First-principles data

indium gallium zinc oxide InGaZnO4 (space group R3m) by PBEsol+U => volume of the unit cell (hexagonal axes, 21 atoms) 245.0 Å³
Ti-Nb-Al compound Ti4NbAl (space group Cmcm) by r²SCAN => unit-cell volume (Z = 4) 407.0 Å³
hafnium tin oxide Hf3SnO8 (space group P-4m2) by PET-MAD-S 1.6+D3(BJ) (machine-learned potential) => conventional cell volume 133.4 Å³, number of formula units Z 1, volume per atom 11.12 Å³
barium hafnium iridium oxide Ba2HfIrO6 (space group P-3m1) by r²SCAN => cell volume (Z = 3) 426.0 Å³
Fr2CsI3Cl6 (space group C2/m) by MS0 => unit cell volume 913.6 Å³, number of formula units Z 2, volume per atom 38.07 Å³
strontium cadmium oxide Sr3CdO4 (space group Pm-3m) by HSE06 => volume of the conventional unit cell 128.6 Å³, number of formula units Z 1
SnGe2C3Si2 (space group P1) by LDA => unit cell volume 112.8 Å³, number of formula units Z 1, volume per atom 14.10 Å³
Nb-Au compound NbAu5 (space group Cmmm) by r²SCAN => unit-cell volume 211.7 Å³, number of atoms in the cell 12
potassium sodium yttrium chloride KNa2YCl6 (space group R3) by MACE-MPA-0 (machine-learned potential) => conventional cell volume (hexagonal axes, 30 atoms) 890.1 Å³, volume per atom 29.67 Å³
cesium gold mercury telluride CsAuHgTe2 (space group Cmme) by r²SCAN => unit-cell volume 761.0 Å³, number of formula units Z 4
Cd5HgS3Se3 (space group P3m1) by revPBE => cell volume V 340.8 Å³, number of atoms in the cell 12
rock-salt ZrN (space group Fm-3m) by WC => volume of the unit cell 94.13 Å³, number of formula units Z 4
ScPS4 (space group P-1) by PET-OMAD-S+D3(BJ) (machine-learned potential) => volume of the unit cell (Z = 2) 237.8 Å³, volume per atom 19.81 Å³
CuPt-ordered GaP0.5As0.5 (space group R3m) by MACE-MPA-0+D3(BJ) (machine-learned potential) => unit-cell volume (hexagonal axes, 12 atoms) 258.1 Å³, volume per atom 21.50 Å³
Mn3FeO4F4 (space group C2) by r²SCAN+U => unit cell volume 259.0 Å³, number of formula units Z 2
Ca2PdSi (space group Amm2) by LAK => cell volume 202.8 Å³, number of atoms in the cell 8
W-Ag compound W3Ag2 (space group Fmmm) by MACE-MPA-0 (machine-learned potential) => unit cell volume (Z = 4) 335.1 Å³
cobalt nickel silicide CoNiSi2 (space group Pmn21) by PET-OMat-S (machine-learned potential) => conventional cell volume (8 atoms) 95.43 Å³
Mg3SbBi (space group P3m1) by PBEsol => cell volume V 133.2 Å³, number of formula units Z 1, volume per atom 26.64 Å³
lithium mercury phosphide Li4HgP2 (space group Pmn21) by r²SCAN => conventional cell volume (14 atoms) 218.3 Å³
CsFeF3 (space group Cmmm) by r²SCAN+U => volume of the conventional unit cell 155.8 Å³, number of atoms in the cell 10, volume per atom 15.58 Å³
Zn3Fe2SiS8 (space group P21) by r²SCAN => volume of the conventional unit cell (28 atoms) 581.3 Å³
Ni6GeAs (space group P4/mmm) by N12 => volume of the conventional unit cell (8 atoms) 87.44 Å³, volume per atom 10.93 Å³
cesium thulium telluride Cs3Tm11Te18 (space group C2/m) by r²SCAN+rVV10 => cell volume 2272 Å³, number of formula units Z 2